DFT results

crystal, space group, case, functional, remark, result
Rh0.5Pt0.5, Fm-3m, configurationally random alloy, r2SCAN, -, mean nearest neighbour distances (Pt–Pt) 2.76 Å; mean nearest neighbour distances (Pt–Rh) 2.74 Å; mean nearest neighbour distances (Rh–Rh) 2.72 Å
tetragonal CoCr4MgO8, I-4m2, -, r2SCAN+U and HSE06, -, highest polar longitudinal frequency 729 cm-1
rhombohedral InIrMg2O6, R3, "neutral iridium interstitial (Ir_{i}), relative to the pure elements, supercell of 40 atoms", LDA, not the ground state; doubtful: it includes the strain energy of another functional's geometry, formation energy 1.40 eV
tetragonal CuIrLiRhSn2Zr2, P-4m2, -, r2SCAN+rVV10, -, shear modulus 55 GPa; Young's modulus 149 GPa